Calculated properties

ScNiIrAl (space group F-43m) by r²SCAN -> hull distance 53 meV/atom, cohesive energy (E_coh) 5.69 eV per atom, total density of states (TDOS) at EF 0.59 per eV per atom, bare linear specific-heat coefficient γb 5.56 mJ/(mol K²), ρ_calc 9.31 g/cm^3, formation energy per atom including spin-orbit coupling -0.834 eV per atom
Mg2Pd3Pt (space group No. 65) by r²SCAN -> hull distance 28 meV/atom, cohesive energy (E_coh) 4.16 eV per atom, total density of states (TDOS) at EF 0.42 per eV per atom, bare linear specific-heat coefficient γb 5.94 mJ/(mol K²), ρ_calc 10.1 g/cm^3, formation energy per atom including spin-orbit coupling -0.581 eV per atom
YbOSe (space group P4/nmm) by r²SCAN -> hull distance 98 meV/atom, cohesive energy (E_coh) 4.86 eV per atom, total density of states (TDOS) at EF 1.40 per eV per atom, bare linear specific-heat coefficient γb 9.90 mJ/(mol K²), ρ_calc 7.74 g/cm^3, formation energy per atom including spin-orbit coupling -2.429 eV per atom
Ti6PtZn (space group No. 200) by r²SCAN -> hull distance 14 meV/atom, cohesive energy (E_coh) 4.81 eV per atom, total density of states (TDOS) at EF 1.04 per eV per atom, bare linear specific-heat coefficient γb 19.60 mJ/(mol K²), ρ_calc 7.11 g/cm^3, formation energy per atom including spin-orbit coupling -0.404 eV per atom
Sc13Mg2 (space group No. 2) by r²SCAN -> hull distance 66 meV/atom, cohesive energy (E_coh) 3.66 eV per atom, total density of states (TDOS) at EF 1.10 per eV per atom, bare linear specific-heat coefficient γb 39.0 mJ/(mol K²), ρ_calc 2.84 g/cm^3
Cu3Ag4 (space group No. 107) by r²SCAN -> hull distance 82 meV/atom, cohesive energy (E_coh) 3.23 eV per atom, total density of states (TDOS) at EF 0.27 per eV per atom, bare linear specific-heat coefficient γb 4.55 mJ/(mol K²), ρ_calc 9.97 g/cm^3
Mg9Ni4In11 (space group Cmmm) by r²SCAN -> hull distance 61 meV/atom, cohesive energy (E_coh) 2.63 eV per atom, total density of states (TDOS) at EF 0.37 per eV per atom, bare linear specific-heat coefficient γb 20.9 mJ/(mol K²), ρ_calc 6.00 g/cm^3
BaTi2As2O (space group P4/mmm) by r²SCAN -> hull distance 0.0 meV/atom, cohesive energy (E_coh) 5.15 eV per atom, total density of states (TDOS) at EF 0.12 per eV per atom, bare linear specific-heat coefficient γb 1.68 mJ/(mol K²), ρ_calc 5.48 g/cm^3
Ho4Ni10Ga21 (space group No. 12) by r²SCAN -> hull distance 6 meV/atom, total density of states (TDOS) at EF 0.28 per eV per atom, bare linear specific-heat coefficient γb 23.1 mJ/(mol K²), ρ_calc 8.59 g/cm^3
CuNiRhO4 (space group Imma) by r2SCAN+U -> hull distance 73 meV/atom, total density of states (TDOS) at EF 0.31 per eV per atom, bare linear specific-heat coefficient γb 5.11 mJ/(mol K²), ρ_calc 6.48 g/cm^3
TlNiO3 (space group Pnma) by r2SCAN+U -> hull distance 54 meV/atom, total density of states (TDOS) at EF 0.14 per eV per atom, bare linear specific-heat coefficient γb 1.60 mJ/(mol K²), ρ_calc 9.62 g/cm^3, formation energy per atom including spin-orbit coupling -0.862 eV per atom
Ti8Al4CO3 (space group No. 164) by r²SCAN -> hull distance 73 meV/atom, cohesive energy (E_coh) 5.63 eV per atom, total density of states (TDOS) at EF 0.55 per eV per atom, bare linear specific-heat coefficient γb 21.0 mJ/(mol K²), ρ_calc 4.37 g/cm^3
Ti3Nb2Sn (space group Cmmm) by r²SCAN -> hull distance 40 meV/atom, cohesive energy (E_coh) 5.23 eV per atom, total density of states (TDOS) at EF 1.06 per eV per atom, bare linear specific-heat coefficient γb 15.00 mJ/(mol K²), ρ_calc 6.96 g/cm^3, formation energy per atom including spin-orbit coupling -0.199 eV per atom
Nb2FeNi3 (space group No. 194) by r²SCAN -> hull distance 51 meV/atom, cohesive energy (E_coh) 5.40 eV per atom, total density of states (TDOS) at EF 0.93 per eV per atom, bare linear specific-heat coefficient γb 13.08 mJ/(mol K²), ρ_calc 8.85 g/cm^3
Sr2MgRh4Sb3 (space group No. 115) by r²SCAN -> hull distance 13 meV/atom, cohesive energy (E_coh) 4.24 eV per atom, total density of states (TDOS) at EF 0.64 per eV per atom, bare linear specific-heat coefficient γb 15.1 mJ/(mol K²), ρ_calc 7.55 g/cm^3, formation energy per atom including spin-orbit coupling -0.767 eV per atom
Ca2Mg (space group Cmcm) by r²SCAN -> hull distance 43 meV/atom, cohesive energy (E_coh) 1.98 eV per atom, total density of states (TDOS) at EF 0.88 per eV per atom, bare linear specific-heat coefficient γb 6.21 mJ/(mol K²), ρ_calc 1.64 g/cm^3
Hf2PdZnGe2 (space group No. 26) by r²SCAN -> hull distance 62 meV/atom, cohesive energy (E_coh) 4.96 eV per atom, total density of states (TDOS) at EF 0.59 per eV per atom, bare linear specific-heat coefficient γb 8.40 mJ/(mol K²), ρ_calc 11.15 g/cm^3, formation energy per atom including spin-orbit coupling -0.614 eV per atom
Ni2RhAl3 (space group No. 123) by r²SCAN -> hull distance 16 meV/atom, cohesive energy (E_coh) 5.08 eV per atom, total density of states (TDOS) at EF 0.37 per eV per atom, bare linear specific-heat coefficient γb 5.22 mJ/(mol K²), ρ_calc 6.80 g/cm^3
RbPaPo3 (space group No. 194) by r2SCAN+rVV10 -> hull distance 54 meV/atom, cohesive energy (E_coh) 3.79 eV per atom, total density of states (TDOS) at EF 0.17 per eV per atom, bare linear specific-heat coefficient γb 1.95 mJ/(mol K²), ρ_calc 7.25 g/cm^3, formation energy per atom including spin-orbit coupling -0.761 eV per atom
AgZr6N4 (space group No. 63) by r²SCAN -> hull distance 37 meV/atom, cohesive energy (E_coh) 6.54 eV per atom, total density of states (TDOS) at EF 0.39 per eV per atom, bare linear specific-heat coefficient γb 10.2 mJ/(mol K²), ρ_calc 7.36 g/cm^3
AuRh5Se8 (space group No. 216) by r²SCAN -> hull distance 54 meV/atom, cohesive energy (E_coh) 4.05 eV per atom, total density of states (TDOS) at EF 0.44 per eV per atom, bare linear specific-heat coefficient γb 14.6 mJ/(mol K²), ρ_calc 7.86 g/cm^3, formation energy per atom including spin-orbit coupling -0.421 eV per atom
Sc2RuPt (space group Fm-3m) by r²SCAN -> hull distance 16 meV/atom, cohesive energy (E_coh) 6.03 eV per atom, total density of states (TDOS) at EF 0.23 per eV per atom, bare linear specific-heat coefficient γb 2.16 mJ/(mol K²), ρ_calc 9.54 g/cm^3, formation energy per atom including spin-orbit coupling -1.017 eV per atom
NbPd9Bi2 (space group No. 123) by r²SCAN -> hull distance 35 meV/atom, cohesive energy (E_coh) 4.27 eV per atom, total density of states (TDOS) at EF 0.56 per eV per atom, bare linear specific-heat coefficient γb 15.8 mJ/(mol K²), ρ_calc 12.14 g/cm^3, formation energy per atom including spin-orbit coupling -0.248 eV per atom
Hf2CrIn (space group P4/mmm) by r²SCAN -> hull distance 104 meV/atom, cohesive energy (E_coh) 4.71 eV per atom, total density of states (TDOS) at EF 0.50 per eV per atom, bare linear specific-heat coefficient γb 4.76 mJ/(mol K²), ρ_calc 11.43 g/cm^3, formation energy per atom including spin-orbit coupling -0.066 eV per atom